hexagonal SnAgU (P6$_{3}$/mmc) by SevenNet-l3i5 (machine-learned potential) => conventional cell volume (Z = 2) 131.1 Å³, volume per atom 21.84 Å³
hexagonal CuTi$_{5}$Sb$_{3}$ (P6$_{3}$/mcm) by r2SCAN+rVV10 => cell volume 311.6 Å³, number of atoms in the cell 18, volume per atom 17.31 Å³
cubic YLaCd$_{4}$ (F-43m) by HSE06 => cell volume (Z = 4) 609.2 Å³, volume per atom 25.38 Å³
trigonal barium cadmium tantalate (P-3m1) by r2SCAN => volume of the unit cell (15 atoms) 218.2 Å³
tetragonal GaNi$_{6}$Mn (P4/mmm) by r2SCAN => unit cell volume (8 atoms) 88.96 Å³
monoclinic CuNi (C2/m) by PBE => unit cell volume 90.50 Å³, number of formula units Z 4, volume per atom 11.31 Å³
monoclinic aluminum telluride (Cc) by r2SCAN+rVV10 => unit cell volume 636.8 Å³, number of formula units Z 4, volume per atom 31.84 Å³
monoclinic YB$_{12}$H$_{12}$ (C2/c) by r2SCAN => unit cell volume (Z = 4) 1026 Å³
tetragonal Al$_{3}$CuRh$_{2}$ (P4/mmm) by r2SCAN => unit cell volume 78.75 Å³, number of formula units Z 1
cubic zirconium nitride by PW91 => cell volume 97.01 Å³, number of formula units Z 4
alpha-Sn (Fd-3m) by GFN1-xTB (tight binding) => cell volume V 275.5 Å³, number of atoms in the cell 8, volume per atom 34.44 Å³
monoclinic MoNbTi$_{2}$C$_{4}$ (P2/m) by optB86b-vdW => volume of the conventional unit cell (8 atoms) 83.39 Å³, volume per atom 10.42 Å³